DFT results

trigonal BiGeTe3(0001) surface [P-31m], terminated by 3 Te, with Ge beneath, from the bulk band edges
functional: r²SCAN+rVV10
surface electron affinity: 4.50 eV

cubic NpGe3 [Pm-3m]
functional: r²SCAN
electrons per atom (filled shells, Ge 4p): 2.3
band centre from the Fermi level (filled shells, Ge 4p): -3.25 eV

orthorhombic PdPt5Zn2 [Pbam]
functional: r²SCAN
states at Fermi level with spin-orbit coupling: 0.96 per eV per atom

Sr2Rh3PtGa4 [P-4m2]
functional: PBEsol
density of states within about 0.4 eV of the Fermi level: 0.421 states/eV per atom

orthorhombic Ca2IrPtAl4 [Amm2]
functional: r²SCAN
bulk modulus: 64 GPa

Ta2O5–BaO–Ga2O3–GeO2 glass (39.7 mol% Ta2O5, 29 mol% BaO, 13 mol% Ga2O3, 18.3 mol% GeO2)
functional: r²SCAN+rVV10
remark: a learned potential made the glass
mean Born charge (Ba): 2.86 e
mean Born charge (Ga): 3.21 e
mean Born charge (Ge): 3.59 e
mean Born charge (O): -2.23 e
mean Born charge (Ta): 5.59 e

monoclinic Cs2VPoSe2 [C2/m]
functional: r²SCAN+rVV10 shifted to the HSE06 gap
refractive index at long wavelengths: 2.27
electronic permittivity: 5.15
refractive index at 589 nm: 2.58
birefringence at long wavelengths: 0.429
birefringence at 589 nm: 0.796
onset of direct absorption at 1 per μm: 1.98 eV

α-NaFeO2-type KBiS2 (11-20) grown on rhombohedral KLaTe2 (10-11)
functional: r²SCAN+rVV10 with HSE06 band edges
valence offset (film less substrate): -0.90 eV

triclinic PdNF [P-1]
functional: r²SCAN+rVV10
mean phonon frequency (Pd): 169 cm-1
mean phonon frequency (N): 670 cm-1
mean phonon frequency (F): 272 cm-1

monoclinic NaSn2 [C2/m], tin-119 Mössbauer spectra
functional: r²SCAN
mean isomer shift against CaSnO3 or SnO2: 2.22 mm/s

monoclinic NiFeSi2O6 [C2/c]
functional: r²SCAN+U shifted to the HSE06 gap
refractive index at 589 nm (at 24° from a): 1.79
refractive index at 589 nm (along b): 1.81
refractive index at 589 nm (at 39° from c): 1.82

monoclinic Sn2SeS [P2_1/m]
functional: r²SCAN and r²SCAN+rVV10
highest polar longitudinal frequency: 270 cm-1